First-principles data

Crystal, Symmetry, Theory, Remark, Result
BiNa2Cs, No. 59, r²SCAN, -, volume of the unit cell (Z = 2) 329.6 Å³
NbLu2LiO6, No. 14, r2SCAN+D3(BJ), -, unit cell volume (Z = 2) 227.1 Å³
Cu3MgB, No. 221, LDA, -, unit cell volume 59.90 Å³; number of atoms in the cell 5
ordered MgS0.2Se0.8, No. 71, r²SCAN, -, cell volume V (20 atoms) 396.1 Å³; volume per atom 19.81 Å³
Cu2WSe4 (copper tungsten selenide), No. 111, r2SCAN+rVV10, -, conventional cell volume 167.4 Å³; number of atoms in the cell 7
NaScCr2O8, C2/m, r²SCAN, -, conventional cell volume (24 atoms) 338.9 Å³; volume per atom 14.12 Å³
Ni4Pd3Al, Fmmm, GGA-PBEsol, -, cell volume (32 atoms) 394.8 Å³
ZnO (zinc oxide), No. 186, PET-OMat-S (machine-learned potential), -, unit cell volume (20 atoms) 247.9 Å³; volume per atom 12.40 Å³
ordered ZnS0.25Se0.25Te0.5, No. 8, vdW-DF3-opt2, -, volume of the unit cell 396.8 Å³; number of atoms in the cell 16
Sn2Ru2Sr, No. 139, GGA-PBEsol, -, conventional cell volume 223.8 Å³; number of formula units Z 2
NbZrBa2O6, No. 225, GGA-PBE, -, unit-cell volume 591.2 Å³; number of formula units Z 4; volume per atom 14.78 Å³
Ta2Se3, No. 11, r²SCAN, -, volume of the conventional unit cell 203.5 Å³; number of formula units Z 2
VFe2, I4/mmm, LDA, doubtful, unit cell volume (6 atoms) 66.97 Å³
VTe4, No. 124, GGA-PBEsol, -, cell volume 271.0 Å³; number of formula units Z 2; volume per atom 27.10 Å³
Zn2AsBr, P3m1, LDA, -, conventional cell volume (Z = 1) 94.82 Å³; volume per atom 23.71 Å³
Al5As4Sb, No. 160, GGA-PBEsol, -, unit cell volume (hexagonal axes) 724.0 Å³; number of formula units Z 3; volume per atom 24.13 Å³